DFT results

Q: What does r2SCAN give for rubidium gallium bromide (RbGaBr$_3$) (C2/m)?
A: The conventional cell volume is 741.6 Å³, the number of formula units Z is 4 and the volume per atom is 37.08 Å³.